Compound, Space group, Functional, Result
trigonal palladium sulfide (Pd6S), "P-31c, #163", r2SCAN, Pd 4d partial density of states at the Fermi level per eV per Pd atom 0.46; S 3p partial density of states at the Fermi level per eV per S atom 0.52
monoclinic W-Fe-Ni compound WFe2Ni6, "C2/m, #12", r2SCAN, W 5d partial density of states at the Fermi level per eV per W atom 0.90; Fe 3d partial density of states at the Fermi level per eV per Fe atom 0.76; Ni 3d partial density of states at the Fermi level per eV per Ni atom 0.81
hexagonal Gd-Mg-Hg-Zn compound Gd3Mg3Hg2Zn, "P-62m, #189", r2SCAN, Gd 5d partial density of states at the Fermi level per eV per Gd atom 0.95; Gd 4f partial density of states at the Fermi level per eV per Gd atom 0.037; Hg 5d partial density of states at the Fermi level per eV per Hg atom 0.022; Zn 3d partial density of states at the Fermi level per eV per Zn atom 0.005
orthorhombic scandium gold nitride (Sc2AuN), "Cmcm, #63", r2SCAN, Sc 3d partial density of states at the Fermi level per eV per Sc atom 0.92; Au 5d partial density of states at the Fermi level per eV per Au atom 0.088; N 2p partial density of states at the Fermi level per eV per N atom 0.058